Task: estimate the r2SCAN+U result for Mn3(BO3)2 (space group Pnnm).
Answer: B0 130 GPa

Q: What does PBEsol give for potassium tetrachloropalladate(II) (space group P4/mmm)?
A: The lowest q = 0 optical phonon frequency ν_opt (minus sign if imaginary) is 77.74 1/cm, the average lattice thermal conductivity at 300 K is 0.597 W/(m·K), the lattice thermal conductivity κ⊥ (normal to c) at 300 K is 0.612 W/(m·K), the c-axis phonon thermal conductivity κph at T = 300 K is 0.565 W/(m·K) and the average lattice thermal conductivity of the isotopically pure crystal at 300 K is 0.599 W/(m·K).

Q: What does PBEsol with the coupling to phonons give for Na2Pb5Sn (space group P4/mmm)?
A: The Sommerfeld coefficient is 22.06 mJ/(mol K²).

Q: What does r2SCAN give for ordered Mg0.4Zn0.6Pd (space group P4/mmm)?
A: The crystallographic density Dx is 8.83 g cm⁻³, the signed distance to the hull of all other phases (positive above) is 14 meV per atom, the crystal binding energy relative to isolated atoms is 3.48 eV/atom and the total DOS at the Fermi energy is 0.27 per eV per atom.

Q: What does HSE06 give for CsBa2Br5 (space group I4/mcm)?
A: The calculated bandgap energy is 5.33 eV.

Q: What does PBE give for cubic double perovskite Ba2CaReO6?
A: The formation energy per atom is -2.53 eV/atom.

Task: estimate the r2SCANh result for CaY2S4 (space group Pnma).
Answer: formation energy per atom -2.47 eV/atom

Q: What does PBE+D3(BJ) give for antifluorite sodium oxide (at a pressure of 5 GPa)?
A: The calculated lowest direct bandgap is 2.479 eV.

Task: estimate the r2SCAN+rVV10 result for KGe5As3P4 (space group Pmc2_1).
Answer: crystallographic density Dx 3.51 g cm⁻³ and crystal binding energy relative to isolated atoms 3.57 eV/atom

Q: What does r2SCAN give for KLi3I4 (space group I-42m)?
A: The crystallographic density Dx is 3.35 g cm⁻³ and the crystal binding energy relative to isolated atoms is 2.75 eV/atom.

Task: estimate the r2SCAN+U result for CrMoO4 (space group I4_1md).
Answer: crystallographic density Dx 5.53 g cm⁻³

Task: estimate the r2SCAN+rVV10 result for ordered Ba0.5Sr0.5ThN2 (space group P6_3/mmc) (remark: without LO-TO splitting).
Answer: highest phonon wavenumber at q = 0 (without LO–TO splitting) 507 1/cm

Q: What does PBE give for Gd5TiCo2 (space group I4/mcm)?
A: The crystallographic density Dx is 7.93 g cm⁻³, the signed distance to the hull of all other phases (positive above) is 214 meV per atom, the crystal binding energy relative to isolated atoms is 4.17 eV/atom and the total DOS at the Fermi energy is 1.38 per eV per atom.

Task: estimate the PBEsol+DMFT at 600 K with U = 6.9 eV and a fixed double counting, paramagnetic result for CaNi5 (space group P6/mmm) (u: 6.9, double counting: fixed, kelvin: 600).
Answer: Eg (DMFT, paramagnetic) 0.0 eV, DMFT mass renormalization 1.8, γ_DMFT per f.u. 39.1 mJ/(mol K²), largest screened local moment along one axis from paramagnetic DMFT 0.3 μB and maximum instantaneous local moment along a single axis (DMFT) 1.01 μB

Task: estimate the r2SCAN+rVV10 result for BaUOsO7 (space group Cmcm).
Answer: crystallographic density Dx 8.10 g cm⁻³, signed distance to the hull of all other phases (positive above) 73 meV per atom and crystal binding energy relative to isolated atoms 6.13 eV/atom

Task: estimate the r2SCAN result for RbPbLu4Te4 (space group R-3m).
Answer: B0 45 GPa